KI$_2$ (space group No. 12) was studied in DFT-PBEsol, where its mean distance from I to its nearest neighbour equals 3.072 Å.